Calculated properties

Compound, Space group, Method, Result
ordered Mg0.2Hg0.8Te, "I-4m2, tetragonal", r2SCAN+rVV10, V_zz(Mg) 0.22 ×10²¹ V/m²; EFG asymmetry parameter η at the Mg site 0.00; magnitude of e²qQ/h at the Mg site 1.07 MHz; highest pure quadrupole resonance frequency of magnesium 0.321 MHz
La6 S5 Se1, "C2/m, monoclinic", r2SCAN+rVV10, V_zz(Se) -0.33 ×10²¹ V/m²; EFG asymmetry parameter η at the Se site 0.10
La1 Ru1 Ta1, "P4/nmm, tetragonal", r²SCAN, V_zz(La) 0.37 ×10²¹ V/m²; EFG asymmetry parameter η at the La site 0.00; magnitude of e²qQ/h at the La site 1.84 MHz; highest pure quadrupole resonance frequency of lanthanum 0.395 MHz; V_zz(Ta) 19.6 ×10²¹ V/m²; EFG asymmetry parameter η at the Ta site 0.00
C7H7IN2O3, "P-1, triclinic", r2SCAN+rVV10, V_zz(I) 109 ×10²¹ V/m²; EFG asymmetry parameter η at the I site 0.04; magnitude of e²qQ/h at the I site 1820 MHz; highest pure quadrupole resonance frequency of iodine 546 MHz
Ca2MgCr2O8·2H2O, "P-1, triclinic", r2SCAN+U, V_zz(Ca) -2.34 ×10²¹ V/m²; EFG asymmetry parameter η at the Ca site 0.85; magnitude of e²qQ/h at the Ca site 2.31 MHz; highest pure quadrupole resonance frequency of calcium 0.457 MHz; V_zz(Mg) -1.06 ×10²¹ V/m²; EFG asymmetry parameter η at the Mg site 0.38
F6 Hf1 Li1 Tl1, "P-31c, trigonal", r²SCAN, V_zz(Hf) 4.28 ×10²¹ V/m²; EFG asymmetry parameter η at the Hf site 0.00; magnitude of e²qQ/h at the Hf site 349 MHz; highest pure quadrupole resonance frequency of hafnium 74.7 MHz; V_zz(F) 2.58 ×10²¹ V/m²; EFG asymmetry parameter η at the F site 0.31
Fe2 Pt3 Rh3, "Pmmm, orthorhombic", r²SCAN, V_zz(Fe) 0.81 ×10²¹ V/m²; EFG asymmetry parameter η at the Fe site 0.77
Cl6 Cu1 K2 Rh1, "Fm-3m, cubic", r²SCAN, V_zz(K) 0.00 ×10²¹ V/m²; V_zz(Cu) 0.00 ×10²¹ V/m²; V_zz(Rh) 0.00 ×10²¹ V/m²; V_zz(Cl) 21.5 ×10²¹ V/m²; EFG asymmetry parameter η at the Cl site 0.00; magnitude of e²qQ/h at the Cl site 42.4 MHz
Ag1 Mg3 Sc4, "P4/mmm, tetragonal", r²SCAN, V_zz(Ag) -3.28 ×10²¹ V/m²; EFG asymmetry parameter η at the Ag site 0.00
Br6 Er1 Mg1 Tl1, "P-31c, trigonal", r2SCAN+rVV10, V_zz(Br) -10.7 ×10²¹ V/m²; EFG asymmetry parameter η at the Br site 0.07; magnitude of e²qQ/h at the Br site 80.2 MHz; highest pure quadrupole resonance frequency of bromine 40.1 MHz
Ba1 Cs1 F6 Ti1, "Imma, orthorhombic", r2SCAN+U, V_zz(Cs) 7.69 ×10²¹ V/m²; EFG asymmetry parameter η at the Cs site 0.71; magnitude of e²qQ/h at the Cs site 0.638 MHz; highest pure quadrupole resonance frequency of cesium 0.129 MHz; V_zz(Ba) 10.5 ×10²¹ V/m²; EFG asymmetry parameter η at the Ba site 0.80
Bi1 O6 Po1 Sr2, "P2_1/c, monoclinic", r²SCAN, V_zz(Sr) -5.43 ×10²¹ V/m²; EFG asymmetry parameter η at the Sr site 0.27; magnitude of e²qQ/h at the Sr site 40.0 MHz; highest pure quadrupole resonance frequency of strontium 6.63 MHz; V_zz(Bi) 4.15 ×10²¹ V/m²; EFG asymmetry parameter η at the Bi site 0.82
La2 Rh2 Zn1, "P4/mbm, tetragonal", r²SCAN, V_zz(Zn) 5.06 ×10²¹ V/m²; EFG asymmetry parameter η at the Zn site 0.00; magnitude of e²qQ/h at the Zn site 14.9 MHz; highest pure quadrupole resonance frequency of zinc 4.48 MHz
As1 Ba6 Br3 Rh2, "C2/m, monoclinic", r2SCAN+rVV10, V_zz(Rh) -0.34 ×10²¹ V/m²; EFG asymmetry parameter η at the Rh site 0.08; V_zz(As) 4.07 ×10²¹ V/m²; EFG asymmetry parameter η at the As site 0.01; magnitude of e²qQ/h at the As site 30.6 MHz; highest pure quadrupole resonance frequency of arsenic 15.3 MHz
Mg5Ni6Ga, Immm, r²SCAN, V_zz(Ga) -0.61 ×10²¹ V/m²; EFG asymmetry parameter η at the Ga site 0.08; magnitude of e²qQ/h at the Ga site 2.54 MHz; highest pure quadrupole resonance frequency of gallium 1.27 MHz
Ag1 Pd4 Y1, "F-43m, cubic", r²SCAN, V_zz(Y) 0.00 ×10²¹ V/m²; V_zz(Pd) -5.10 ×10²¹ V/m²; EFG asymmetry parameter η at the Pd site 0.00; magnitude of e²qQ/h at the Pd site 81.3 MHz; highest pure quadrupole resonance frequency of palladium 24.4 MHz; V_zz(Ag) 0.00 ×10²¹ V/m²
Co1 Rh2 Zn1, "P4/mmm, tetragonal", r²SCAN, V_zz(Co) -1.70 ×10²¹ V/m²; EFG asymmetry parameter η at the Co site 0.00; magnitude of e²qQ/h at the Co site 17.3 MHz; highest pure quadrupole resonance frequency of cobalt 3.70 MHz; V_zz(Rh) -1.25 ×10²¹ V/m²; EFG asymmetry parameter η at the Rh site 0.00
Cl6 Cu1 Na1 Np1, "P-31c, trigonal", r2SCAN+U+rVV10, V_zz(Na) -0.097 ×10²¹ V/m²; EFG asymmetry parameter η at the Na site 0.00; magnitude of e²qQ/h at the Na site 0.244 MHz; highest pure quadrupole resonance frequency of sodium 0.122 MHz; V_zz(Cu) 0.22 ×10²¹ V/m²; EFG asymmetry parameter η at the Cu site 0.00
Ta1 Zn8 Zr3, "R3m, rhombohedral", r²SCAN, V_zz(Ta) 8.18 ×10²¹ V/m²; EFG asymmetry parameter η at the Ta site 0.00; magnitude of e²qQ/h at the Ta site 627 MHz; highest pure quadrupole resonance frequency of tantalum 134 MHz
Co1 Mg3 Pd2 Sn3, "P-62m, hexagonal", r²SCAN, V_zz(Mg) -0.62 ×10²¹ V/m²; EFG asymmetry parameter η at the Mg site 0.44; magnitude of e²qQ/h at the Mg site 3.00 MHz; highest pure quadrupole resonance frequency of magnesium 0.868 MHz; V_zz(Co) 9.70 ×10²¹ V/m²; EFG asymmetry parameter η at the Co site 0.01
In2 Mg1 Pt8, "Immm, orthorhombic", r²SCAN, V_zz(Mg) -0.36 ×10²¹ V/m²; EFG asymmetry parameter η at the Mg site 0.31; magnitude of e²qQ/h at the Mg site 1.71 MHz; highest pure quadrupole resonance frequency of magnesium 0.504 MHz; V_zz(In) -9.77 ×10²¹ V/m²; EFG asymmetry parameter η at the In site 0.38
Br3 Cd1 Cl1 K2, "Immm, orthorhombic", r2SCAN+rVV10, V_zz(K) -0.68 ×10²¹ V/m²; EFG asymmetry parameter η at the K site 0.36; magnitude of e²qQ/h at the K site 0.997 MHz; highest pure quadrupole resonance frequency of potassium 0.509 MHz; V_zz(Cd) -2.91 ×10²¹ V/m²; EFG asymmetry parameter η at the Cd site 0.57
Bi6 Ge1 Se10, "R-3m, rhombohedral", r2SCAN+rVV10, V_zz(Ge) 0.31 ×10²¹ V/m²; EFG asymmetry parameter η at the Ge site 0.00; magnitude of e²qQ/h at the Ge site 1.48 MHz; highest pure quadrupole resonance frequency of germanium 0.246 MHz
YPd6Ge, P4/mmm, r²SCAN, V_zz(Y) 0.97 ×10²¹ V/m²; EFG asymmetry parameter η at the Y site 0.00; V_zz(Ge) -1.68 ×10²¹ V/m²; EFG asymmetry parameter η at the Ge site 0.00; magnitude of e²qQ/h at the Ge site 7.98 MHz; highest pure quadrupole resonance frequency of germanium 1.33 MHz
Co2IrO6, P42/mnm, r2SCAN+U, V_zz(Co) -2.14 ×10²¹ V/m²; magnitude of e²qQ/h at the Co site 21.7 MHz; highest pure quadrupole resonance frequency of cobalt 4.63 MHz
Hf1 Mn1 Mo1, "Imma, orthorhombic", r²SCAN, V_zz(Hf) -3.78 ×10²¹ V/m²; EFG asymmetry parameter η at the Hf site 0.10; magnitude of e²qQ/h at the Hf site 308 MHz; highest pure quadrupole resonance frequency of hafnium 65.9 MHz; V_zz(Mo) 7.75 ×10²¹ V/m²; EFG asymmetry parameter η at the Mo site 0.06
Bi1 O6 Pb1 Pu1, "P-31c, trigonal", r2SCAN+U, V_zz(O) -4.66 ×10²¹ V/m²; EFG asymmetry parameter η at the O site 0.70; magnitude of e²qQ/h at the O site 2.89 MHz; highest pure quadrupole resonance frequency of oxygen 0.803 MHz
Mn1 O6 Sb2, "C2/m, monoclinic", r2SCAN+U, V_zz(Mn) -0.91 ×10²¹ V/m²; EFG asymmetry parameter η at the Mn site 0.04; magnitude of e²qQ/h at the Mn site 7.28 MHz; highest pure quadrupole resonance frequency of manganese 2.18 MHz
Cr2 Na2 Pa1 S6, "C2/m, monoclinic", r²SCAN, V_zz(Na) -0.54 ×10²¹ V/m²; EFG asymmetry parameter η at the Na site 0.13; magnitude of e²qQ/h at the Na site 1.36 MHz; highest pure quadrupole resonance frequency of sodium 0.683 MHz; V_zz(Cr) -1.27 ×10²¹ V/m²; EFG asymmetry parameter η at the Cr site 0.32
Ac2 Ce1 Cs2 S6, "C2/m, monoclinic", r2SCAN+rVV10, V_zz(Cs) -9.73 ×10²¹ V/m²; EFG asymmetry parameter η at the Cs site 0.14; magnitude of e²qQ/h at the Cs site 0.807 MHz; highest pure quadrupole resonance frequency of cesium 0.173 MHz; V_zz(Ce) 6.72 ×10²¹ V/m²; EFG asymmetry parameter η at the Ce site 0.19
VS2, P-6m2, r2SCAN+rVV10, V_zz(V) -5.92 ×10²¹ V/m²; EFG asymmetry parameter η at the V site 0.00; magnitude of e²qQ/h at the V site 7.45 MHz; highest pure quadrupole resonance frequency of vanadium 1.60 MHz; V_zz(S) -5.38 ×10²¹ V/m²; EFG asymmetry parameter η at the S site 0.00
Ga1 Sn1 Sr2, "P2_1/m, monoclinic", r²SCAN, V_zz(Ga) 1.92 ×10²¹ V/m²; EFG asymmetry parameter η at the Ga site 0.51; magnitude of e²qQ/h at the Ga site 7.95 MHz; highest pure quadrupole resonance frequency of gallium 4.14 MHz; V_zz(Sn) 5.75 ×10²¹ V/m²; EFG asymmetry parameter η at the Sn site 0.35